| Formula | Symmetry | System | Method | Remark | Result |
|---|---|---|---|---|---|
| La2N2Se | C2/c | - | HSE06 with spin–orbit coupling | - | thermopower S (undoped, T = 900 K) 38 μV/K |
| rhombohedral ordered In₀.₆Al₀.₄As₀.₂Sb₀.₈ | No. 160 | - | PET-OMAD-S (machine-learned potential) | - | E_form -0.11 eV per atom |
| Fe2Ti2O7 | C2/m | - | r²SCAN+U | - | B_0 155 GPa |
| monoclinic ordered As₂S₁.₅Te₁.₅ | No. 8 | on the lattice of Sb4S3Te3 | rev-vdW-DF2 | - | ⟨d_NN⟩ 2.553 Å; mean bond length between the As site and its 6 nearest neighbours 2.891 Å |
| Li2Pd(SO4)2 | P-1 | - | r²SCAN | - | E_form -1.60 eV per atom |
| Rh6Ga5Al | Immm | - | r²SCAN | - | interband ε_2 averaged over 800–2500 nm 17 |
| monoclinic Ca₂W₂N₅ | No. 12 | dilute Hf dopant | r²SCAN | it replaces W; with a chemical potential of -0.99 eV for the replaced atom | heat of solution with respect to the pure elemental solute -3.81 eV |
| triclinic Ag₂InAsS₄ | No. 1 | - | r²SCAN | - | largest longitudinal piezoelectric stress constant 1.69 C m⁻²; highest longitudinal piezoelectric charge constant d 91.3 pC/N; max. shear d coefficient 155 pC/N; magnitude of the piezoelectric charge constant under hydrostatic pressure 16.4 pC/N; largest longitudinal open-circuit electric field per unit uniaxial stress 268 mV m/N; highest electromechanical coupling constant K² (thickness mode) 23.6 % |